Computed values

MnCoSb4 (space group P2/m) by r2SCAN (remark: another spin order may be lower) => total spin moment 2.23 μB per formula unit
Ca3MnBi2O9 (space group P-3m1) by HSEsol (remark: another spin order may be lower) => total spin moment 3.28 μB per formula unit